First-principles data

LaBiS3 (P21/m) by r2SCAN+rVV10 => volume 26 A^3/atom
ZrNiAl-type LaPdSn by PBEsol+SOC => Drude plasma energy 2.1 eV, v$_{F}$,rms 0.38 ×10⁶ m/s, Allen–Dynes logarithmically averaged phonon energy 11 meV, Allen–Dynes root-mean-square phonon frequency ω$_{2}$ 12 meV, product λ⟨ω²⟩ of electron-phonon coupling strength and mean-square phonon energy 23 meV², phonon energy at which the cumulative electron-phonon coupling λ(ω) reaches half its total 11 meV
Sn$_{3}$SeTe$_{2}$ (C2/m) by r2SCAN => lattice parameter a 7.667 Å, unit cell dimension b 13.24 Å, c-axis length 4.418 Å, theoretical density 6.254 g/cm³, mean nearest-neighbour distance 3.081 Å, average distance from Te to its 6 nearest neighbors 3.161 Å
Ge$_{5}$Si (P2$_{1}$), Al replacing Ge (AlGe) (site 2 of 5), 1/20 substitution by r2SCAN => lattice parameter a 3.954 Å, unit cell dimension b 6.589 Å, c-axis length 10.51 Å, avg. dopant–NN distance (4 neighbors) 2.444 Å, per-atom volume change ΔV/V$_{0}$ 0.525 %
SnGe$_{5}$Se$_{5}$Te (P3m1) by PBEsol (remark: doubtful: the gap is so narrow that the bands may be inverted) => orientationally averaged effective hole mass (harmonic average) 0.187 m₀
CaLaF$_{5}$ (C2/c) by r2SCAN => m$_{h}$* at 8° from [101] 1.7 m₀, m$_{h}$* at 8° from [10$\bar{1}$] 8.0 m₀, hole effective mass along the b axis 34 m₀
Sc2AsS (R-3m) by r2SCAN => ρ$_{a}$(300 K) 19 μΩ cm, c-axis resistivity at 300 K 18 μΩ cm
Sr$_{3}$CaTi$_{4}$O$_{12}$ (C2), (20$\bar{1}$) facet by r2SCAN => surface formation energy 1.2 J m-2